Computed values

At the r2SCAN level, Na3PuV2S6 (space group C2/m) shows an on-site magnetic moment m_Pu of 4.31 Bohr magnetons and an on-site magnetic moment m_V of 2.03 Bohr magnetons. According to r2SCAN+rVV10 with HSE06 band edges, iron(110)/monolayer tungsten diselenide (remark: this method failed a lab check: a barrier's change between two contacts, against spectra) has an electron barrier height of 0.785 eV and a hole barrier height of 0.964 eV. According to r2SCAN+rVV10 with HSE06 band edges, MgMoN2(10-10) (P63/mmc)/InGaN2(100) (Pmc21) [wurtzite (11-20)] has a valence band step from InGaN2 to MgMoN2 of 1.47 eV and a conduction band step from InGaN2 to MgMoN2 of 1.16 eV. According to PBEsol, ZrTa6Nb2 (space group P-3m1) has a mean atomic volume of 18.0 Å3/atom. According to r2SCAN+U+rVV10, Mn3IBr7 (space group Cm) has a N_3d(EF) of Mn in states/(eV·Mn atom) of 0.39, a N_5p(EF) of I in states/(eV·I atom) of 0.79 and a N_4p(EF) of Br in states/(eV·Br atom) of 0.54. According to r2SCAN, NaSi2N3 (space group Cmc21) (T = 300 K) has an a-axis κph within one 100 nm crystallite of 15 W/m·K, a grain-interior phonon thermal conductivity parallel to b at 100 nm grain size of 15 W/m·K and a c-axis κph within one 100 nm crystallite of 18 W/m·K. According to HSE06 + SOC, electrons in W2Se3S (space group P-6m2) has a 900 K Seebeck coefficient when doped to 1e+18 carriers per cubic centimeter of -338 μV/K, a 900 K Seebeck coefficient when doped to 1e+19 carriers per cubic centimeter of -327 μV/K and a 900 K Seebeck coefficient when doped to 1e+20 carriers per cubic centimeter of -139 μV/K. At the N12 level, LiFeAl2O6 (space group C2/m) (remark: not the ground state) shows a maximum atom-resolved spin moment of 2.245 Bohr magnetons. At the r2SCAN with HSE06 band edges level, nickel at the magnesium position (NiMg) in Mg2ZnSe2S (space group Cmc21) shows a ZPL (h⁺ capture at q = -1) of 2.54 eV, a Franck–Condon shift for hole capture at charge -1 of 0.27 eV, an average phonon energy for hole capture in charge state -1 of 31 meV, a lower bound on the HR factor for hole capture at charge -1 of 8.6, a classical nonradiative hole-trapping barrier (defect charge -1 before capture) of 4.84 eV and a luminescence band maximum for radiative capture of a hole by the defect with charge -1 of 2.28 eV. At the r2SCAN+U level, Ca2NiPoO6 (space group P21/c) shows a mean atomic volume of 12.3 Å3/atom. At the HSE06 level, the MnFe2Co(110) surface (space group Pmm2) (7.9-Å-thick slab) shows a calculated VBM–CBM gap of 0.00 eV. According to r2SCAN+rVV10, Cs3La2ErTe6 (space group C2/m) has a mean atomic volume of 41.3 Å3/atom. At the LDA level, BaLuO6Br (space group P312) (remark: doubtful) shows a reciprocal of the direction-averaged inverse hole effective mass of 4.045 m0. According to r2SCAN+rVV10, CuCF6 (space group P21) has a mass density of 3.31 g/cm³, an energy relative to the most stable decomposition products of 17 meV atom⁻¹ and an E_coh of 4.10 eV/atom. At the HSE06 level, K3PrTb2Te6 (space group C2/m) (remark: 4f levels left out) shows a calculated smallest direct band-gap energy Eg,dir of 2.51 eV, a calculated Eg^SOC of 1.58 eV and a calculated lowest direct bandgap including spin-orbit interaction of 2.38 eV. At the HISS level, YV2Ga2 (space group I4/mmm) (at 5 GPa) shows a softest optical mode frequency at q = 0 (negative if unstable) of 156.9 cm⁻¹. At the r2SCAN level, Er3Cu3Sb4 (space group I-43d) shows a size of the Sb NMR quadrupolar coupling CQ of 217 MHz and a highest nuclear quadrupole resonance frequency of antimony of 65.1 MHz. At the r2SCAN+U shifted to the HSE06 gap level, TlCr(SO4)2 (space group C2/m) shows a direct absorption edge (α = 1 μm⁻¹) of 5.07 eV, a calculated E_onset − Eg of 0.18 eV, a direct absorption edge (α = 10 μm⁻¹) of 5.67 eV, a direct absorption coefficient at 589 nm of 0.00 per μm and a theoretical maximum power conversion efficiency of a 0.5 μm thick solar cell from direct absorption of 0.0 %. According to r2SCAN, Ca3PtAl3 (space group C2/m) has a formation enthalpy of -0.58 eV/atom. At the r2SCAN+U level, Sr3La2CoFe4O15 (space group R-3m) shows a formation enthalpy of -2.42 eV/atom. According to AFQMC on cohesion (against r2SCAN), CaAg2Se2 (space group P-3m1) has an AFQMC correction to E_coh of -0.08 eV/atom. According to r2SCAN+U, K2Ni3F8 (space group C2/m) has a K 3p electron count per atom (filled states) of 6.0, a VBM-referenced center of mass of the occupied K 3p partial DOS of -10.57 eV, a Ni 3d electron count per atom (filled states) of 8.1, a VBM-referenced center of mass of the occupied Ni 3d partial DOS of -1.72 eV, a F 2p electron count per atom (filled states) of 5.8 and a VBM-referenced center of mass of the occupied F 2p partial DOS of -2.88 eV. At the PET-OMAD-S (machine-learned potential) level, W2CoB2 (space group Immm) (remark: without LO-TO splitting) shows an ω_max(Γ) of 628 cm⁻¹. At the r2SCAN+rVV10 level, K3CrS4 (space group Fmm2) (remark: elastically unstable) shows a mass density of 2.30 g/cm³.